Calculated properties

Q: What does r2SCAN give for HgAg2GeS4 (space group Pc)?
A: The E_hull is 0.0 meV atom⁻¹, the crystal binding energy relative to isolated atoms is 3.04 eV atom⁻¹, the crystallographic density Dx is 5.53 g/cc and the spin-orbit-corrected formation energy per atom is -0.301 eV atom⁻¹.
Experiment gives HgAg2GeS4 (orthorhombic) a density of 5.629 g/cm³ (calculated from X-ray cell).

Q: What does r2SCAN give for Ag2NiLa5 (space group Pbam)?
A: The E_hull is 33 meV atom⁻¹, the crystal binding energy relative to isolated atoms is 3.94 eV atom⁻¹ and the crystallographic density Dx is 6.63 g/cc.

Task: estimate the r2SCAN+rVV10 result for RbLiThSe3 (space group Cmcm).
Answer: E_hull 0.0 meV atom⁻¹, crystal binding energy relative to isolated atoms 4.62 eV atom⁻¹, crystallographic density Dx 5.29 g/cc and spin-orbit-corrected formation energy per atom -1.803 eV atom⁻¹

Task: estimate the r2SCAN+U result for Cu5Mn2P4O18H2 (space group P-1).
Answer: E_hull 1 meV atom⁻¹ and crystallographic density Dx 4.26 g/cc

Task: estimate the r2SCAN result for TcHfSr2O6 (space group Fm-3m).
Answer: E_hull 20 meV atom⁻¹, crystal binding energy relative to isolated atoms 6.35 eV atom⁻¹, crystallographic density Dx 6.89 g/cc and spin-orbit-corrected formation energy per atom -3.019 eV atom⁻¹

Q: What does r2SCAN give for CaCu2SiSe4 (space group I-42m)?
A: The E_hull is 64 meV atom⁻¹, the crystal binding energy relative to isolated atoms is 3.88 eV atom⁻¹ and the crystallographic density Dx is 4.60 g/cc.

Q: What does r2SCAN+rVV10 give for RbNdIn2I6 (space group R3) (remark: 4f levels left out)?
A: The E_hull is 78 meV atom⁻¹ and the crystallographic density Dx is 4.33 g/cc.

Q: What does r2SCAN+U give for WTaBa2O6 (space group Fm-3m)?
A: The E_hull is 33 meV atom⁻¹ and the crystallographic density Dx is 8.77 g/cc.

Q: What does r2SCAN+rVV10 give for TiMnSe3 (space group P21/m)?
A: The E_hull is 84 meV atom⁻¹, the crystal binding energy relative to isolated atoms is 4.37 eV atom⁻¹ and the crystallographic density Dx is 5.18 g/cc.

Task: estimate the r2SCAN+rVV10 result for InRbCs2P2 (space group Ibam).
Answer: E_hull 0.0 meV atom⁻¹, crystal binding energy relative to isolated atoms 2.57 eV atom⁻¹ and crystallographic density Dx 4.15 g/cc

Q: What does r2SCAN+rVV10 give for Au2BaSiS4 (space group I222)?
A: The E_hull is 29 meV atom⁻¹, the crystal binding energy relative to isolated atoms is 4.35 eV atom⁻¹, the crystallographic density Dx is 5.95 g/cc and the spin-orbit-corrected formation energy per atom is -0.972 eV atom⁻¹.

Task: estimate the r2SCAN result for V2ZnO6 (space group Amm2).
Answer: E_hull 82 meV atom⁻¹, crystal binding energy relative to isolated atoms 5.35 eV atom⁻¹ and crystallographic density Dx 3.28 g/cc
When V2ZnO6 (C2) is measured, the density is 4350 kg/m³.

Task: estimate the r2SCAN+rVV10 result for In2TeSe4 (space group I4/m).
Answer: E_hull 0.0 meV atom⁻¹, crystal binding energy relative to isolated atoms 3.15 eV atom⁻¹, crystallographic density Dx 5.61 g/cc and spin-orbit-corrected formation energy per atom -0.488 eV atom⁻¹

Task: estimate the r2SCAN+U result for UPb2KCl8 (space group P2/m).
Answer: E_hull 56 meV atom⁻¹ and crystallographic density Dx 4.05 g/cc

Task: estimate the r2SCAN+U result for USc2MnO8 (space group Cmmm).
Answer: E_hull 64 meV atom⁻¹ and crystallographic density Dx 5.94 g/cc

Q: What does r2SCAN+U give for CrF3 (space group Pnma)?
A: The E_hull is 5 meV atom⁻¹ and the crystallographic density Dx is 3.79 g/cc.
Measurements on CrF3 (rhombohedral, R-3c) find a density of 3.8 g/cm³.